Simulation summary

Crystal & Symmetry & Theory & Result \\
\hline
LuPt2B & P6222 & DFT (r2SCAN) & interband ε2 (0.5 eV) 35; interband ε2 (0.75 eV) 36; interband ε2 (1 eV) 40; interband ε2 (1.25 eV) 31; interband ε2 (1.5 eV) 29; interband ε2 (2 eV) 17 \\
Mg$_{11}$Sr$_3$ & No. 71 & DFT (r2SCAN) & interband ε2 (3 eV) 4.3; interband ε2 (5 eV) 1.4 \\
YSc & Pmma & DFT (r2SCAN) & interband ε2 (0.5 eV) 26; interband ε2 (0.75 eV) 31; interband ε2 (1 eV) 30; interband ε2 (1.25 eV) 25; interband ε2 (1.5 eV) 19; interband ε2 (2 eV) 19 \\
ZnIr$_2$Si & No. 123 & DFT (r2SCAN) & interband ε2 (0.5 eV) 36; interband ε2 (0.75 eV) 26; interband ε2 (1 eV) 19; interband ε2 (1.25 eV) 15; interband ε2 (1.5 eV) 13; interband ε2 (2 eV) 13 \\
Hf$_5$ScN$_6$ & No. 12 & DFT (r2SCAN) & interband ε2 (0.5 eV) 65; interband ε2 (0.75 eV) 13; interband ε2 (1 eV) 4.8; interband ε2 (1.25 eV) 2.3; interband ε2 (1.5 eV) 1.3; interband ε2 (2 eV) 0.54 \\
RuCoTiGe & No. 216 & DFT (r2SCAN) & interband ε2 (3 eV) 27; interband ε2 (5 eV) 13 \\
AlGa$_2$CuLa & No. 119 & DFT (r2SCAN) & interband ε2 (0.5 eV) 37; interband ε2 (0.75 eV) 27; interband ε2 (1 eV) 31; interband ε2 (1.25 eV) 30; interband ε2 (1.5 eV) 26; interband ε2 (2 eV) 21 \\
Cu$_2$Ni$_2$Ca$_3$As$_4$ & No. 164 & DFT (r2SCAN) & interband ε2 (0.5 eV) 29; interband ε2 (0.75 eV) 11; interband ε2 (1 eV) 5.1; interband ε2 (1.25 eV) 14; interband ε2 (1.5 eV) 14; interband ε2 (2 eV) 7.9 \\
Zn$_3$PdY$_3$Si$_2$ & No. 189 & DFT (r2SCAN) & interband ε2 (0.5 eV) 22; interband ε2 (0.75 eV) 32; interband ε2 (1 eV) 26; interband ε2 (1.25 eV) 21; interband ε2 (1.5 eV) 17; interband ε2 (2 eV) 18 \\
InFeV$_6$ & No. 200 & DFT (r2SCAN) & interband ε2 (3 eV) 18; interband ε2 (5 eV) 7.7 \\
SnMoV$_4$ & No. 123 & DFT (r2SCAN) & interband ε2 (0.5 eV) 54; interband ε2 (0.75 eV) 51; interband ε2 (1 eV) 43; interband ε2 (1.25 eV) 47; interband ε2 (1.5 eV) 39; interband ε2 (2 eV) 32 \\
Ga$_4$Nb$_2$Y & No. 139 & DFT (r2SCAN) & interband ε2 (0.5 eV) 33; interband ε2 (0.75 eV) 38; interband ε2 (1 eV) 30; interband ε2 (1.25 eV) 24; interband ε2 (1.5 eV) 17; interband ε2 (2 eV) 17 \\
Ba2AuZn3Ge4 & P-4m2 & DFT (r2SCAN) & interband ε2 (0.5 eV) 78; interband ε2 (0.75 eV) 49; interband ε2 (1 eV) 26; interband ε2 (1.25 eV) 12; interband ε2 (1.5 eV) 8.9; interband ε2 (2 eV) 17 \\
Rh$_3$La$_3$Te$_4$ & No. 220 & DFT (r2SCAN) & interband ε2 (0.5 eV) 25; interband ε2 (0.75 eV) 11; interband ε2 (1 eV) 1.8; interband ε2 (1.25 eV) 6.8; interband ε2 (1.5 eV) 3.9; interband ε2 (2 eV) 16 \\
Zn$_7$Ir & No. 225 & DFT (r2SCAN) & interband ε2 (0.5 eV) 71; interband ε2 (0.75 eV) 30; interband ε2 (1 eV) 19; interband ε2 (1.25 eV) 22; interband ε2 (1.5 eV) 27; interband ε2 (2 eV) 20 \\
CoIr3 & P-6m2 & DFT (r2SCAN) & interband ε2 (3 eV) 22; interband ε2 (5 eV) 7.7 \\
C15 LaMg2 & Fd-3m & DFT (r2SCAN) & interband ε2 (0.5 eV) 83; interband ε2 (0.75 eV) 72; interband ε2 (1 eV) 47; interband ε2 (1.25 eV) 30; interband ε2 (1.5 eV) 25; interband ε2 (2 eV) 16 \\
ZnCuRu & No. 129 & DFT (r2SCAN) & interband ε2 (3 eV) 23; interband ε2 (5 eV) 7.2 \\
InLa$_2$Sb & No. 63 & r²SCAN+rVV10 & interband ε2 (3 eV) 10; interband ε2 (5 eV) 9.5 \\
GaPdZr$_4$ & No. 97 & DFT (r2SCAN) & interband ε2 (0.5 eV) 133; interband ε2 (0.75 eV) 71; interband ε2 (1 eV) 48; interband ε2 (1.25 eV) 40; interband ε2 (1.5 eV) 29; interband ε2 (2 eV) 17 \\
WTa$_4$Ti$_2$ & No. 2 & DFT (r2SCAN) & interband ε2 (0.5 eV) 151; interband ε2 (0.75 eV) 78; interband ε2 (1 eV) 43; interband ε2 (1.25 eV) 26; interband ε2 (1.5 eV) 19; interband ε2 (2 eV) 14 \\
Ru$_2$LaGe$_2$B & No. 123 & DFT (r2SCAN) & interband ε2 (3 eV) 14; interband ε2 (5 eV) 13 \\
AgPd$_2$Sc & No. 123 & DFT (r2SCAN) & interband ε2 (0.5 eV) 3.6; interband ε2 (0.75 eV) 18; interband ε2 (1 eV) 28; interband ε2 (1.25 eV) 37; interband ε2 (1.5 eV) 37; interband ε2 (2 eV) 32 \\
Rh$_4$Pd$_3$SrO$_{12}$ & No. 204 & DFT (r2SCAN) & interband ε2 (3 eV) 9.2; interband ε2 (5 eV) 7.0 \\